Calculated properties

Calculations on VTiMnSe2S2 (Cm) with r²SCAN yield an electron mass (along b) of 0.66 m_e, an electron mass (at 3° from a) of 4.2 m_e and an electron mass (at 3° from the normal to the ab plane) of 20 m_e.
With r2SCAN+rVV10, we obtain for C7H4O3S (P21/c) an electron mass (along b) of 3.2 m_e, an electron mass (at 8° from a) of 4.5 m_e and an electron mass (at 8° from the normal to the ab plane) of 9.0 m_e.